Calculated properties

1. ZrTiTa2V4Ge4 (space group Pmm2, #25): PBEsol cell volume 181.9 Å³, number of atoms in the cell 12
2. Mn3Sn2 (space group Pnma): r²SCAN cell volume V 369.2 Å³, number of atoms in the cell 20, volume per atom 18.46 Å³
3. rock-salt CdS (space group Fm-3m): PBEsol cell volume V 156.7 Å³, number of atoms in the cell 8
4. Ag2ZnSiSe4 (space group Pc, #7): PET-OMAD-S (machine-learned potential) unit cell volume (16 atoms) 376.3 Å³
5. Mg2In3VS8 (space group R-3m, #166): r²SCAN unit cell volume (hexagonal axes, Z = 3) 912.2 Å³
6. WTiAl10 (space group P312): WC unit cell volume 186.7 Å³, number of formula units Z 1
7. HfRuSi (space group F-43m, #216): PBEsol cell volume V (12 atoms) 213.0 Å³, volume per atom 17.75 Å³
8. HfZrTiNi2Pd2As4 (space group Pm): r²SCAN unit-cell volume 181.9 Å³, number of formula units Z 1
9. La2Pd21P6 (space group Fm-3m, #225): r²SCAN unit cell volume 1815 Å³, number of formula units Z 4
10. Ti2SiGe3 (space group P3m1, #156): HSE06 conventional cell volume 142.3 Å³, number of formula units Z 1
11. Sc3CrFe8 (space group R3m): r²SCAN volume of the conventional unit cell (hexagonal axes, Z = 3) 513.0 Å³, volume per atom 14.25 Å³
12. YOs2SiC (space group Cmcm): r²SCAN+rVV10 volume of the unit cell 301.2 Å³, number of formula units Z 4, volume per atom 15.06 Å³
13. In2Al3As4Sb (space group R3m, #160): PET-OMat-S (machine-learned potential) cell volume V (hexagonal axes) 815.3 Å³, number of atoms in the cell 30
14. Pb5SnZnSe7 (space group R3m, #160): MACE-MPA-0 (machine-learned potential) unit cell volume (hexagonal axes, Z = 3) 1192 Å³
15. Cu3NbS4 (space group I-42m, #121): PBEsol unit cell volume 290.8 Å³, number of atoms in the cell 16
16. Ga7SbP8Se32 (space group I222, #23): optB86b-vdW unit cell volume (Z = 2) 2663 Å³
17. BaRh3Cu2 (space group P6/mmm, #191): TM cell volume V (6 atoms) 102.3 Å³
18. Zr3CN2 (space group Immm): PBEsol unit cell volume 145.3 Å³, number of formula units Z 2, volume per atom 12.10 Å³
19. SnPt3S8 (space group C2/m, #12): rVV10 unit cell volume 486.3 Å³, number of formula units Z 2
20. Mg3CdS4 (space group P-43m, #215): r²SCAN unit cell volume 186.6 Å³, number of formula units Z 1
21. Y11AgNb3ReO28 (space group P1, #1): HSE06 conventional cell volume 583.4 Å³, number of atoms in the cell 44, volume per atom 13.26 Å³
22. C18H8N4S2 (space group C2/m): r²SCAN+D3(BJ)-ATM cell volume 682.2 Å³, number of atoms in the cell 64
23. Y3ScO6 (space group R-3, #148): PBE cell volume V (hexagonal axes) 859.2 Å³, number of atoms in the cell 60
24. Y4ZrAl5 (space group P4/mmm, #123): r²SCAN unit-cell volume 225.7 Å³, number of atoms in the cell 10, volume per atom 22.57 Å³